DFT results

r2SCAN run on ScRhPtZn (F-43m) finished: cell volume V = 242.8 Å³, number of atoms in the cell = 16
PBEsol run on NiWB (Pnma) finished: unit cell volume = 121.8 Å³, number of atoms in the cell = 12
r2SCAN run on PdHf2H2 (I4/mmm) finished: unit cell volume = 124.7 Å³, number of atoms in the cell = 10
r2SCAN+rVV10 run on cadmium phosphorus triselenide (Cd2P2Se6) (R-3) finished: unit cell volume (hexagonal axes, Z = 3) = 745.2 Å³, volume per atom = 24.84 Å³
r2SCAN+rVV10 run on C5H5N5O5 (C2/c) finished: cell volume = 712.8 Å³, number of atoms in the cell = 80, volume per atom = 8.910 Å³
r2SCAN run on CdGeTeO6 (P312) finished: cell volume V = 107.7 Å³, number of atoms in the cell = 9, volume per atom = 11.96 Å³
r2SCAN+D3(BJ) run on BiSbTe3 (P2/m) finished: unit cell volume = 339.2 Å³, number of atoms in the cell = 10
PBEsol run on PbSiBi2 (P3m1) finished: unit cell volume = 132.5 Å³, number of atoms in the cell = 4
PET-OMat-S (machine-learned potential) run on Ni2TiW5 (P-4m2) finished: volume of the unit cell (Z = 1) = 118.9 Å³
PBE run on Zr2PbSrO6 (P4/mmm) finished: unit cell volume = 145.9 Å³, number of atoms in the cell = 10, volume per atom = 14.59 Å³
r2SCAN run on Ca2CN2Cl2 (C2/m) finished: cell volume = 255.8 Å³, number of formula units Z = 2
r2SCAN run on ZrTiCN (R3m) finished: unit cell volume (hexagonal axes, 12 atoms) = 134.8 Å³, volume per atom = 11.24 Å³
r2SCAN+rVV10 run on Ru3RbO6 (Cmcm) finished: cell volume V (40 atoms) = 614.4 Å³, volume per atom = 15.36 Å³
r2SCAN+U run on Ni2YF7 (P212121) finished: volume of the conventional unit cell = 457.6 Å³, number of atoms in the cell = 40
PET-OMat-S (machine-learned potential) run on Sn2PtNiSr (P4/nmm) finished: volume of the unit cell (Z = 2) = 226.0 Å³
PET-MAD-S 1.6+D3(BJ) (machine-learned potential) run on BiLuO4 (I41/amd) finished: unit cell volume = 354.0 Å³, number of formula units Z = 4
r2SCAN run on BiNi2SrSb (P21/m) finished: unit-cell volume = 216.5 Å³, number of atoms in the cell = 10, volume per atom = 21.65 Å³
MACE-MPA-0 (machine-learned potential) run on Ni3CoSi8 (C2/m) finished: conventional cell volume = 318.6 Å³, number of formula units Z = 2, volume per atom = 13.28 Å³
LDA run on Cu3Sn (Pm-3m) finished: conventional cell volume = 53.95 Å³, number of formula units Z = 1
rev-vdW-DF2 run on silicon(IV) selenide (SiSe2) (P63/mmc) finished: unit-cell volume (6 atoms) = 122.6 Å³, volume per atom = 20.43 Å³
MACE-MPA-0 (machine-learned potential) run on Al7Sb5As2 (R3m) finished: unit-cell volume (hexagonal axes, 42 atoms) = 1173 Å³
PBE run on Ge3Si5 (Cm) finished: unit cell volume = 346.3 Å³, number of atoms in the cell = 16, volume per atom = 21.64 Å³
r2SCAN+rVV10 run on Hf4BaSe8 (R-3m) finished: volume of the unit cell (hexagonal axes) = 1133 Å³, number of atoms in the cell = 39
AM05 run on hcp Ru (P63/mmc) finished: unit cell volume = 26.48 Å³, number of atoms in the cell = 2